Computed values

[r2SCAN meta-GGA] MgLaSi [Pnma]: interband ε_2 at 3 eV = 16, interband ε_2 at 5 eV = 6.9
[r2SCAN meta-GGA] AgHf₃C [Cmcm]: interband ε_2 at 0.5 eV = 47, interband ε_2 at 0.75 eV = 37, interband ε_2 at 1 eV = 30, interband ε_2 at 1.25 eV = 26, interband ε_2 at 1.5 eV = 23, interband ε_2 at 2 eV = 16